Bi2MgO6 (space group P4_2/mnm), ion: O, by: vacancy, charge: 0, directions: 1
functional: r²SCAN (on a learned potential's structures, which DFT didn't relax again where its forces were small, with any size correction from that potential's own relaxations)
remark: here with no correction for the supercell's size
energy barrier ΔE_mig for O migration by the vacancy mechanism (uncharged cell, easiest route): 1.33 eV